orthorhombic SrMn₂O₄ (Ama2) was studied in r2SCAN+U, where its net magnetic moment equals 0.00 μB/formula unit.
Pd3IrTe4 (P-3m1) was studied in r2SCAN, where its net magnetic moment equals 0.00 μB/formula unit.
Within r2SCAN, LiCuPuS3 (P21/m) is found to have a net magnetic moment of 4.00 μB/formula unit.
Within r2SCAN+D4, monoclinic Po₂TeSe₆ (C2/m) is found to have a net magnetic moment of 0.00 μB/formula unit.
rhombohedral Ir₃Te₈ (R-3) was studied in r2SCAN+rVV10, where its net magnetic moment equals 0.00 μB/formula unit.
Within HSE06, chalcopyrite CuGaS2 (I-42d) is found to have a net magnetic moment of 0.00 μB/formula unit.
Ba2Mn2Sb2O (P63/mmc) was studied in PBE, where its net magnetic moment equals 0.00 μB/formula unit.
Within r2SCAN, cubic CoAuCuIn (F-43m) (remark: another spin order may be lower) is found to have a net magnetic moment of 1.65 μB/formula unit.
Within r2SCAN, monoclinic Cd₃V₂O₈ (cadmium orthovanadate) (P2₁) is found to have a net magnetic moment of 0.00 μB/formula unit.
Within SCAN, orthorhombic Fe₆CoPt (Amm2) (remark: another spin order may be lower) is found to have a net magnetic moment of 19.00 μB/formula unit.
tetragonal Hf₂ZrVO₈ (P-42m) was studied in WC (remark: another spin order may be lower), where its net magnetic moment equals 1.00 μB/formula unit.
Within r2SCAN, NiWO4 (P2/c) is found to have a net magnetic moment of 0.00 μB/formula unit.
Within r2SCAN+SOC, cubic VCu₃ (Pm-3m) (remark: another spin order may be lower) is found to have a net magnetic moment of 3.32 μB/formula unit.
Within r2SCAN+rVV10, orthorhombic CsTaS₃ (Pna2₁) is found to have a net magnetic moment of 0.00 μB/formula unit.
tetragonal MnNi₂Rh (I-4m2) was studied in r2SCAN, where its net magnetic moment equals 0.00 μB/formula unit.
triclinic YPdF₆ (P-1) was studied in r2SCAN+rVV10, where its net magnetic moment equals 0.00 μB/formula unit.
MnPS3 (C2/m) was studied in r2SCAN+rVV10, where its net magnetic moment equals 0.00 μB/formula unit.
trigonal SrCa₃Ni₄ (P3m1) was studied in r2SCAN+rVV10 (remark: another spin order may be lower), where its net magnetic moment equals 0.52 μB/formula unit.
rhombohedral MgLu₂IrO₆ (R-3) was studied in PBEsol (remark: another spin order may be lower), where its net magnetic moment equals 0.79 μB/formula unit.
rhombohedral TiCrCN (R3m) was studied in PBEsol (remark: not the ground state), where its net magnetic moment equals 1.53 μB/formula unit.
Within HSE06, tetragonal HgMnTe₂ (P-4m2) (remark: not the ground state) is found to have a net magnetic moment of 5.00 μB/formula unit.
orthorhombic PuPt₂GeH (Cmcm) was studied in r2SCAN, where its net magnetic moment equals 0.00 μB/formula unit.
Within r2SCAN+rVV10, rhombohedral Ba₂PBr (R-3m) is found to have a net magnetic moment of 0.00 μB/formula unit.
Within r2SCANh, tetragonal Al₂SiTe (I-42d) is found to have a net magnetic moment of 0.00 μB/formula unit.